At the HSE06 level, Al32AsP31 (Pm) shows a calculated least direct gap of 2.08 eV. According to r²SCAN+rVV10, RhSrGe (P4/nmm) has a plasma frequency of 3.46 eV, a rms Fermi velocity of 4.98 ×10⁵ m/s, a resistivity times mean free path of 20.8 ×10⁻¹⁶ Ω m², a lowest plasma frequency of 3.19 eV, a highest plasma frequency of 3.96 eV and a resistivity times mean free path along best axis of 16.4 ×10⁻¹⁶ Ω m². At the r²SCAN + SOC level, n-type carriers in PrAsS (Pnma) (remark: The undoped crystal's own electrons and holes change the coefficient by 10 μV/K or more up to 10¹⁸ per cm³ at 300 K, up to 10¹⁹ at 600 K and up to 10²⁰ at 900 K, and the second set's often at heavier doping and lower temperature too. Those values hang on the gap, and on giving electrons and holes the same relaxation time. r2SCAN usually makes a gap too narrow. In the DFT code and without spin-orbit coupling, HSE06 gives these bands a gap of 0.05 eV) shows a Seebeck coefficient at 300 K (doping 1e+18 per cm³) of -155 μV/K, a Seebeck coefficient at 300 K (doping 1e+19 per cm³) of -172 μV/K, a Seebeck coefficient at 300 K (doping 1e+20 per cm³) of -56 μV/K and a Seebeck coefficient at 300 K (doping 1e+21 per cm³) of -17 μV/K. According to r²SCAN+rVV10, Cs2S3(110) (Cmc21) deposited on HfO2(10-1) (P21/c) has a work of separation of 0.56 J/m², a shortest distance across of 2.60 Å and an interface dipole of -0.98 eV. According to HSE06, the vacancy–chlorine complex (V_{S}–Cl_{S}) in 2H-molybdenum disulfide (remark: Cl_S–v_S(+1) has its parts in two layers) has a binding energy (positive if they attract) (Cl_S(+1) + v_S(0) → Cl_S–v_S(+1)) of 0.00 eV. According to r²SCAN, KNa2Hg4 (I4/mmm) has a nearest neighbours (Hg–Hg) of 3.00 Å, a nearest neighbours (Na–Na) of 3.14 Å and a nearest neighbours (K–Hg) of 3.46 Å. At the r²SCAN+rVV10 shifted to the HSE06 gap level, BiAgBaTe3 (P21/m) shows a calculated onset above band gap of 0.61 eV, an onset of direct absorption at 10 per μm of 2.29 eV, a direct absorption at 589 nm of 3.6 per μm and an efficiency of an ideal solar cell 0.5 μm thick by direct absorption of 18.1 %. According to r²SCAN, NiInTaSe3 (P21/m) has a colour CIELAB (L*) of 70, a colour CIELAB (a*) of -3, a colour CIELAB (b*) of -1 and a colour CIELAB (C*) of 3.